Computed values

Q: What does r2SCAN+rVV10 give for MoSeTe (space group Cm)?
A: The unit-cell volume (Z = 8) is 558.7 Å³.